First-principles data

Within vdW-DF3-opt1, orthorhombic TaMoPt4 intermetallic (space group Pmmm, No. 47) is found to have a conventional cell volume of 92.19 Å³ and a number of formula units Z of 1.

Within r2SCAN+rVV10, monoclinic Br5ClK6 (space group C2/m, No. 12) is found to have a conventional cell volume (24 atoms) of 820.1 Å³.

orthorhombic Ag5CuIn2 intermetallic (space group Pmm2, No. 25) was studied in PET-MAD-S 1.6 (machine-learned potential), where its conventional cell volume (Z = 1) equals 140.6 Å³.

rhombohedral LiLa2FeO6 (lithium lanthanum iron oxide) (space group R-3, No. 148) was studied in GGA-PBEsol (remark: not the ground state), where its conventional cell volume (hexagonal axes) equals 328.8 Å³ and its number of atoms in the cell equals 30.

tetragonal GeK2MgSe4 (space group I-42m, No. 121) was studied in r2SCAN+rVV10, where its conventional cell volume (16 atoms) equals 422.9 Å³.

Within r²SCAN, hexagonal rhodium silicide (RhSi) (space group P63/mmc, No. 194) is found to have a conventional cell volume of 58.40 Å³, a number of formula units Z of 2 and a volume per atom of 14.60 Å³.

tetragonal CeAlSn intermetallic (space group I41md, No. 109) was studied in PET-OMat-S (machine-learned potential), where its conventional cell volume equals 311.2 Å³ and its number of atoms in the cell equals 12.

LaLuP2 (space group P4/mmm) was studied in LDA, where its conventional cell volume equals 92.29 Å³ and its number of formula units Z equals 1.

Within GGA-PBE, cubic Pt2AgCu intermetallic (space group Fm-3m, No. 225) is found to have a conventional cell volume of 247.0 Å³ and a number of formula units Z of 4.

Within PBEsol+D3(BJ), tetragonal barium zincate (BaZnO2) (space group P4/nmm, No. 129) is found to have a conventional cell volume of 116.3 Å³ and a number of atoms in the cell of 8.

Cr3Si-type Nb3Pt was studied in r2SCAN+SOC, where its conventional cell volume equals 138.2 Å³ and its number of atoms in the cell equals 8.

normal spinel magnesium indium oxide was studied in r²SCAN, where its conventional cell volume equals 714.6 Å³, its number of atoms in the cell equals 56 and its volume per atom equals 12.76 Å³.

tetragonal Mn4Pd intermetallic (space group I4/mmm, No. 139) was studied in GGA-PBEsol (remark: not the ground state), where its conventional cell volume (Z = 2) equals 113.7 Å³.

B3PAsSb (space group Imm2) was studied in r²SCAN, where its conventional cell volume (12 atoms) equals 172.3 Å³.

orthorhombic CoCu2O6Te (space group Ibca, No. 73) was studied in r2SCAN+U+rVV10, where its conventional cell volume equals 870.4 Å³ and its number of formula units Z equals 8.

tetragonal ordered Mg0.5Zn0.5O (space group I41/amd, No. 141) was studied in GGA-PBEsol, where its conventional cell volume equals 152.5 Å³, its number of atoms in the cell equals 16 and its volume per atom equals 9.531 Å³.